We ran r2SCAN on dibismuth tritelluride (space group #167) and found that its conventional cell volume (hexagonal axes) is 1154 Å³ and its number of atoms in the cell is 30.
We ran PET-MAD-S 1.6+D3(BJ) (machine-learned potential) on lead hafnium oxide (space group #160) and found that its unit-cell volume (hexagonal axes, 15 atoms) is 213.6 Å³ and its volume per atom is 14.24 Å³.
We ran OFR2 on Ag5Sr (space group #216) and found that its volume of the unit cell is 485.5 Å³ and its number of formula units Z is 4.
When Cu6GaGe (space group P-6m2) is calculated with r²SCAN+SOC, the unit-cell volume (Z = 1) is 98.08 Å³.
When K4BaP2Se (space group I4/mcm) is calculated with r²SCAN+rVV10, the conventional cell volume is 988.2 Å³ and the number of atoms in the cell is 32.
We ran PBEsol on CdSe (space group Fm-3m) and found that its cell volume is 177.6 Å³ and its number of formula units Z is 4.
We ran r2SCAN on InZn3YO6 (space group #160) and found that its unit cell volume (hexagonal axes) is 437.7 Å³ and its number of atoms in the cell is 33.
We ran r²SCAN+rVV10 on SnNaN (space group #160) and found that its unit cell volume (hexagonal axes, 9 atoms) is 155.7 Å³ and its volume per atom is 17.30 Å³.
We ran r²SCAN+rVV10 on RuAsTe (space group #14) and found that its volume of the conventional unit cell is 236.6 Å³ and its number of atoms in the cell is 12.
When α-cristobalite silicon(IV) oxide is calculated with PBEsol, the conventional cell volume is 177.6 Å³ and the number of formula units Z is 4.
When Sn4Pt4K3 (space group #217) is calculated with PBE, the volume of the unit cell (22 atoms) is 579.9 Å³.
We ran PBE on diplatinum silicide (space group #189) and found that its conventional cell volume is 133.4 Å³, its number of formula units Z is 3 and its volume per atom is 14.82 Å³.
We ran r²SCAN+D4 on H2Si2O3 (space group R-3) and found that its volume of the unit cell (hexagonal axes, 84 atoms) is 1027 Å³ and its volume per atom is 12.23 Å³.
We ran optB88-vdW on ordered CuIn0.5Al0.5Te2 (space group #82) and found that its unit-cell volume is 477.8 Å³, its number of atoms in the cell is 16 and its volume per atom is 29.86 Å³.
We ran r2SCAN on NdNiRuSbAs (space group P4/nmm) and found that its cell volume V is 188.4 Å³ and its number of atoms in the cell is 10.
We ran PBE on Au4AgSr (space group #65) and found that its unit-cell volume (12 atoms) is 263.3 Å³.